DFT results

crystal & space group & theory & onset of direct absorption at 1 per μm [eV] & theoretical onset above band gap [eV] & onset of direct absorption at 10 per μm [eV] & direct absorption at 589 nm [per μm] & efficiency of an ideal solar cell 0.5 μm thick by direct absorption [%] \\
\hline
orthorhombic Tl2NpF6 & Cmcm & r2SCAN shifted to the HSE06 gap & 4.01 & 0.23 & 5.63 & 0.00 & 0.0 \\